Simulation summary

With HSE06, we obtain for MgSc2SiO6 (I4/m, tetragonal) a calculated smallest valence-to-conduction band gap at the same k-point of 4.610 eV.
Calculations on Sr2SnH8 (C2/m, monoclinic) with GW (G0W0@r2SCAN) yield a calculated smallest valence-to-conduction band gap at the same k-point of 4.536 eV.
Calculations on ordered AlP0.5Sb0.5 (R3m, rhombohedral) (+1.2% biaxial strain in the (0001) plane) with LC-ωPBE yield a calculated smallest valence-to-conduction band gap at the same k-point of 5.518 eV.
With HISS, we obtain for Ba3AlN3 (P63/m, hexagonal) a calculated smallest valence-to-conduction band gap at the same k-point of 1.576 eV.
With evGW@r2SCAN, we obtain for ordered LiTlS0.5Te1.5 (C2, monoclinic) (-0.5% biaxial strain in the (001) plane) a calculated smallest valence-to-conduction band gap at the same k-point of 1.667 eV.
With HSE06, we obtain for RbBe4As3 (P4/mmm, tetragonal) (on the lattice of CsBe4As3) a calculated smallest valence-to-conduction band gap at the same k-point of 1.509 eV.
With evGW0@r2SCAN, we obtain for ordered CdGe0.5Si0.5N2 (I-4, tetragonal) (on the lattice of Zn2GeSiN4) a calculated smallest valence-to-conduction band gap at the same k-point of 3.841 eV.
Calculations on a sheet of Na2ZrCl6 (R-3) (1 layer) with evGW0@r2SCAN yield a calculated smallest valence-to-conduction band gap at the same k-point of 8.299 eV.